orthorhombic CdIn₂GeP₄ [Pmn2₁]; r2SCAN+rVV10; M_tot per f.u.: 0.00 μB
LaThAs2 [P4/mmm]; r2SCAN+rVV10; M_tot per f.u.: 0.00 μB
rhombohedral GeSe; PBEsol; M_tot per f.u.: 0.00 μB
tetragonal LaPdSiH [P4/nmm]; r²SCAN; M_tot per f.u.: 0.00 μB
trigonal V₂Pt₃S₅Se₅ [P3m1]; MS-B86bl (remark: another spin order may be lower); M_tot per f.u.: 2.27 μB
orthorhombic CsSn₃BiSb₂ [Pnma]; HSE06; M_tot per f.u.: 0.00 μB
tetragonal Ag₂CdGeTe₄ [I4̄2m]; r²SCAN; M_tot per f.u.: 0.00 μB
monoclinic LuZrCo₂Si₂ [P2₁/m]; PBEsol; M_tot per f.u.: 0.00 μB
monoclinic Tl₂Ni₃F₈ [C2/m]; r2SCAN+U (remark: the magnetic order is undecided); M_tot per f.u.: 6.00 μB
rhombohedral Fe₃Co₂ [R3̄m]; r²SCAN; M_tot per f.u.: 11.94 μB
TaNb3Be4B4 [Pmm2]; r²SCAN; M_tot per f.u.: 0.00 μB
triclinic LiTiGeBO₆ [P1]; r²SCAN; M_tot per f.u.: 0.00 μB
Sr3VO5 [P4/mmm]; r2SCAN+U (remark: the magnetic order is undecided); M_tot per f.u.: 1.00 μB
Ti3Si5C8 [P3m1]; LDA; M_tot per f.u.: 0.00 μB
trigonal K₂NiCoCl₆ [P3̄m1]; r2SCAN+U+rVV10; M_tot per f.u.: 0.00 μB
Ni2TiIn [Fm-3m]; RPBE; M_tot per f.u.: 0.00 μB
tetragonal W₂RuSi₃ [P4mm]; r²SCAN; M_tot per f.u.: 0.00 μB
K4BeP14 [P1]; LAK; M_tot per f.u.: 0.00 μB
tetragonal ZnIn₂SnAs₄ [I4̄]; rev-vdW-DF2; M_tot per f.u.: 0.00 μB
orthorhombic Ni₂Co₅Cu [Cmmm]; PBEsol (remark: another spin order may be lower); M_tot per f.u.: 9.25 μB
rhombohedral Ru₂MnO₆ [R3̄m]; r²SCAN (remark: another spin order may be lower); M_tot per f.u.: 1.63 μB
hexagonal Tl₂ThF₆ [P6̄2m]; optB86b-vdW; M_tot per f.u.: 0.00 μB
cubic Ga₄SiS₄ [Pa3̄]; r2SCAN+rVV10; M_tot per f.u.: 0.00 μB
rhombohedral SrCaNCl [R3̄m]; r2SCAN+rVV10; M_tot per f.u.: 0.00 μB
orthorhombic CsNa₂ [Imma]; r²SCAN; M_tot per f.u.: 0.00 μB
tetragonal NbI₂ [I4/mmm]; r2SCAN+rVV10 (remark: the magnetic order is undecided); M_tot per f.u.: 1.00 μB
triclinic Fe₉Al₈In₄ [P1]; WC (remark: another spin order may be lower); M_tot per f.u.: 15.50 μB
Ca₃Ga₂Si₃O₁₂ garnet; r2SCAN+rVV10; M_tot per f.u.: 0.00 μB
rhombohedral TbTlSe₂ [R3̄m]; HISS (remark: other calculations of this phase find no net moment); M_tot per f.u.: 6.0 μB
rhombohedral Ac₃Pt₈In [R3m]; r²SCAN; M_tot per f.u.: 0.00 μB
orthorhombic FeCoNi [Imm2]; PBEsol; M_tot per f.u.: 4.74 μB
tetragonal YUO₄ [I4₁/amd]; r²SCAN; M_tot per f.u.: 1.00 μB